Ba2CaO6U in #12, K replacing Ba (KBa)
functional: r²SCAN with HSE06 band edges
remark: further charges may be stable
transition level above valence band (+1/-1): 0.36 eV
transition level below conduction band (+1/-1): 3.75 eV

c-In2O3, C–Ti defect pair (CO–TiIn)
functional: DFT (r2SCAN)
remark: the host may rearrange around C_O–Ti_In(+5); C_O–Ti_In(+5) may not be converged
transition level above valence band (+5/+2): 1.13 eV

low quartz (O2Si), S–O defect pair (S_O–O_i)
functional: DFT (r2SCAN)
transition level above valence band (+1/0): 1.55 eV
transition level above valence band (0/-2): 4.30 eV

pseudowollastonite-type BaGeO3, H interstitial defect (H_i)
functional: r²SCAN with HSE06 band edges
transition level above valence band (+1/-1): 3.97 eV
transition level below conduction band (+1/-1): 1.44 eV

Al5Bi3O12 in #230, interstitial Bi (Bi_i)
functional: r²SCAN with HSE06 band edges
transition level above valence band (+3/+1): 2.85 eV
transition level below conduction band (+3/+1): 1.51 eV
transition level above valence band (+1/-1): 2.90 eV
transition level below conduction band (+1/-1): 1.46 eV

CdCu2GeSe3Te in #8, N replacing Te (NTe)
functional: DD-RSH-CAM
transition level above valence band (0/-1): 0.04 eV
transition level below conduction band (0/-1): 1.02 eV

monoclinic ZrO2 in P21/c, Hf on Zr's site next to a vacancy of O
functional: hybrid DFT (HSE06)
remark: at or just beyond a band edge in HSE06
transition level above valence band (-1/-2): 5.28 eV
transition level below conduction band (-1/-2): -0.07 eV

Bi2MgO4 in C2/m, interstitial O
functional: hybrid DFT (HSE06)
remark: further charges may be stable
transition level above valence band (-1/-2): 1.52 eV
transition level below conduction band (-1/-2): 1.71 eV

CdTe2Zn in #8, Te-on-Zn antisite (TeZn), site 2a at 0.75 0 0.42
functional: r²SCAN+rVV10 with HSE06 band edges
transition level above valence band (-1/-2): 1.18 eV
transition level below conduction band (-1/-2): 0.66 eV

Bi2O6Te in #64, Bi vacancy (VBi)
functional: r²SCAN with HSE06 band edges
remark: further charges may be stable; By its imaginary polar vibration the perfect crystal would distort at 0 K, and these numbers are for the undistorted form
transition level above valence band (+2/+1): 0.97 eV
transition level below conduction band (+2/+1): 1.87 eV
transition level above valence band (+1/-3): 1.24 eV
transition level below conduction band (+1/-3): 1.60 eV

Sb2Te2S in R-3m, S on Sb's site
functional: hybrid DFT (HSE06)
transition level above valence band (0/-1): 0.00 eV
transition level below conduction band (0/-1): 0.46 eV

Cd2S3Zn in #44, Al replacing Zn (AlZn)
functional: hybrid DFT (HSE06)
transition level above valence band (+1/0): 2.34 eV
transition level below conduction band (+1/0): 0.03 eV